Q: What does r²SCAN give for trigonal ordered Zn$_{0.25}$Cd$_{0.75}$S$_{0.875}$Se$_{0.125}$ (space group No. 156)?
A: The volume of the unit cell is 389.7 Å³, the number of atoms in the cell is 16 and the volume per atom is 24.36 Å³.

Task: estimate the PET-OMat-S (machine-learned potential) result for tetragonal FeCo$_{9}$Zn$_{2}$ (space group No. 123).
Answer: cell volume 136.2 Å³ and number of formula units Z 1